r2SCAN meta-GGA predicts that Y2Cu2Zn (P4/mbm) has an EFG tensor eigenvalue Vzz for Y of 2.87 ×10²¹ V/m², a quadrupole asymmetry parameter for yttrium of 0.46, an EFG tensor eigenvalue Vzz for Cu of 4.73 ×10²¹ V/m², a quadrupole asymmetry parameter for copper of 0.16, a Cu quadrupolar coupling constant CQ (absolute value) of 25.1 MHz and a highest Cu NQR frequency of 12.6 MHz.
r2SCAN meta-GGA predicts that NbRh4Pt4 (I4/mmm) has an EFG tensor eigenvalue Vzz for Nb of 0.29 ×10²¹ V/m², a quadrupole asymmetry parameter for niobium of 0.00, a Nb quadrupolar coupling constant CQ (absolute value) of 2.27 MHz, a highest Nb NQR frequency of 0.379 MHz and a quadrupole asymmetry parameter for rhodium of 0.83.
r2SCAN meta-GGA gives strontium aluminate (P6_122) an EFG tensor eigenvalue Vzz for Sr of -9.47 ×10²¹ V/m², a quadrupole asymmetry parameter for strontium of 0.16, a Sr quadrupolar coupling constant CQ (absolute value) of 69.8 MHz, a highest Sr NQR frequency of 11.6 MHz, an EFG tensor eigenvalue Vzz for Al of 0.75 ×10²¹ V/m² and a quadrupole asymmetry parameter for aluminum of 0.31.
r2SCAN meta-GGA predicts that K2In2GeO6 (C2/m) has an EFG tensor eigenvalue Vzz for K of -4.90 ×10²¹ V/m², a quadrupole asymmetry parameter for potassium of 0.12, a K quadrupolar coupling constant CQ (absolute value) of 7.14 MHz, a highest K NQR frequency of 3.58 MHz, an EFG tensor eigenvalue Vzz for In of 8.40 ×10²¹ V/m² and a quadrupole asymmetry parameter for indium of 0.04.
r2SCAN+rVV10 gives C3H9AlO9 (R-3) an EFG tensor eigenvalue Vzz for Al of -0.086 ×10²¹ V/m², a quadrupole asymmetry parameter for aluminum of 0.00, an Al quadrupolar coupling constant CQ (absolute value) of 0.305 MHz, a highest Al NQR frequency of 0.091 MHz, an EFG tensor eigenvalue Vzz for C of 4.35 ×10²¹ V/m² and a quadrupole asymmetry parameter for carbon of 0.56.
r2SCAN meta-GGA predicts that CaMg6Cu6 (Immm) has an EFG tensor eigenvalue Vzz for Ca of 0.50 ×10²¹ V/m², a quadrupole asymmetry parameter for calcium of 0.99, a Ca quadrupolar coupling constant CQ (absolute value) of 0.496 MHz and a highest Ca NQR frequency of 0.095 MHz.
r2SCAN+rVV10 gives C13H15FO2 (P-1) an EFG tensor eigenvalue Vzz for F of 26.9 ×10²¹ V/m² and a quadrupole asymmetry parameter for fluorine of 0.17.
r2SCAN+rVV10 gives Bi5O7F (C2/m) an EFG tensor eigenvalue Vzz for F of 2.14 ×10²¹ V/m² and a quadrupole asymmetry parameter for fluorine of 0.25.
r2SCAN meta-GGA predicts that Sc8RhPt2 (C2/m) has an EFG tensor eigenvalue Vzz for Rh of 5.37 ×10²¹ V/m² and a quadrupole asymmetry parameter for rhodium of 0.77.
r2SCAN meta-GGA predicts that Sr2IrPd3Ga4 (P-4m2) has an EFG tensor eigenvalue Vzz for Sr of -1.20 ×10²¹ V/m², a quadrupole asymmetry parameter for strontium of 0.18, a Sr quadrupolar coupling constant CQ (absolute value) of 8.86 MHz and a highest Sr NQR frequency of 1.47 MHz.
r2SCAN meta-GGA predicts that MgRh4Zn2Al (P4/mmm) has an EFG tensor eigenvalue Vzz for Mg of 0.06 ×10²¹ V/m², a quadrupole asymmetry parameter for magnesium of 0.00, a Mg quadrupolar coupling constant CQ (absolute value) of 0.304 MHz, a highest Mg NQR frequency of 0.091 MHz, an EFG tensor eigenvalue Vzz for Rh of 0.48 ×10²¹ V/m² and a quadrupole asymmetry parameter for rhodium of 0.64.
r2SCAN meta-GGA gives Sc2Mn3RhSi4 (P-4m2) an EFG tensor eigenvalue Vzz for Sc of -1.33 ×10²¹ V/m², a quadrupole asymmetry parameter for scandium of 0.15, a Sc quadrupolar coupling constant CQ (absolute value) of 7.10 MHz, a highest Sc NQR frequency of 1.52 MHz, an EFG tensor eigenvalue Vzz for Rh of 4.06 ×10²¹ V/m² and a quadrupole asymmetry parameter for rhodium of 0.00.
r2SCAN+rVV10 gives C26H38CuN4O8 (P1) an EFG tensor eigenvalue Vzz for Cu of -6.67 ×10²¹ V/m², a quadrupole asymmetry parameter for copper of 0.12, a Cu quadrupolar coupling constant CQ (absolute value) of 35.5 MHz and a highest Cu NQR frequency of 17.8 MHz.
r2SCAN meta-GGA gives Rb3K2AgF6 (C2/m) an EFG tensor eigenvalue Vzz for K of 1.72 ×10²¹ V/m², a quadrupole asymmetry parameter for potassium of 0.01, a K quadrupolar coupling constant CQ (absolute value) of 2.51 MHz, a highest K NQR frequency of 1.26 MHz, an EFG tensor eigenvalue Vzz for Ag of 1.76 ×10²¹ V/m² and a quadrupole asymmetry parameter for silver of 0.23.
r2SCAN meta-GGA predicts that La3O4Te (P4/mmm) has an EFG tensor eigenvalue Vzz for O of -1.03 ×10²¹ V/m², a quadrupole asymmetry parameter for oxygen of 0.56, an O quadrupolar coupling constant CQ (absolute value) of 0.639 MHz, a highest O NQR frequency of 0.182 MHz, an EFG tensor eigenvalue Vzz for Te of -54.1 ×10²¹ V/m² and a quadrupole asymmetry parameter for tellurium of 0.00.
r2SCAN meta-GGA predicts that Cu2BeSnSe4 (I-4) has an EFG tensor eigenvalue Vzz for Se of 25.3 ×10²¹ V/m² and a quadrupole asymmetry parameter for selenium of 0.23.
r2SCAN+U+rVV10 gives CsTlFe2Cl6 (C2/c) an EFG tensor eigenvalue Vzz for Fe of 17.9 ×10²¹ V/m² and a quadrupole asymmetry parameter for iron of 0.26.
r2SCAN meta-GGA gives MnPd4Sn (C2/m) an EFG tensor eigenvalue Vzz for Mn of 1.55 ×10²¹ V/m², a quadrupole asymmetry parameter for manganese of 0.52, a Mn quadrupolar coupling constant CQ (absolute value) of 12.4 MHz, a highest Mn NQR frequency of 3.54 MHz, an EFG tensor eigenvalue Vzz for Sn of -3.48 ×10²¹ V/m² and a quadrupole asymmetry parameter for tin of 0.78.
r2SCAN meta-GGA gives yttrium zirconate pyrochlore an EFG tensor eigenvalue Vzz for Y of -9.89 ×10²¹ V/m², a quadrupole asymmetry parameter for yttrium of 0.00, an EFG tensor eigenvalue Vzz for Zr of 17.0 ×10²¹ V/m², a quadrupole asymmetry parameter for zirconium of 0.00, a Zr quadrupolar coupling constant CQ (absolute value) of 72.5 MHz and a highest Zr NQR frequency of 21.7 MHz.
r2SCAN+rVV10 gives Ag2InSnS4 (Pmn2_1) an EFG tensor eigenvalue Vzz for Ag of 2.62 ×10²¹ V/m², a quadrupole asymmetry parameter for silver of 0.33, an EFG tensor eigenvalue Vzz for In of 1.92 ×10²¹ V/m², a quadrupole asymmetry parameter for indium of 0.09, an In quadrupolar coupling constant CQ (absolute value) of 35.7 MHz and a highest In NQR frequency of 5.95 MHz.
r2SCAN meta-GGA predicts that Sr4(CN2)N2 (Pnma) has an EFG tensor eigenvalue Vzz for C of -3.86 ×10²¹ V/m² and a quadrupole asymmetry parameter for carbon of 0.00.
r2SCAN meta-GGA predicts that CaTa4O11 (P6322) has an EFG tensor eigenvalue Vzz for Ca of 0.21 ×10²¹ V/m², a quadrupole asymmetry parameter for calcium of 0.00, a Ca quadrupolar coupling constant CQ (absolute value) of 0.208 MHz and a highest Ca NQR frequency of 0.045 MHz.
r2SCAN meta-GGA predicts that Zr3Rh2AuAl3 (P-62m) has an EFG tensor eigenvalue Vzz for Zr of 5.26 ×10²¹ V/m², a quadrupole asymmetry parameter for zirconium of 0.16, a Zr quadrupolar coupling constant CQ (absolute value) of 22.4 MHz, a highest Zr NQR frequency of 6.67 MHz, an EFG tensor eigenvalue Vzz for Rh of 18.6 ×10²¹ V/m² and a quadrupole asymmetry parameter for rhodium of 0.00.
r2SCAN meta-GGA gives CrFePt2 (I-4m2) an EFG tensor eigenvalue Vzz for Cr of -0.78 ×10²¹ V/m², a quadrupole asymmetry parameter for chromium of 0.00, a Cr quadrupolar coupling constant CQ (absolute value) of 2.84 MHz, a highest Cr NQR frequency of 1.42 MHz, an EFG tensor eigenvalue Vzz for Fe of -0.64 ×10²¹ V/m² and a quadrupole asymmetry parameter for iron of 0.00.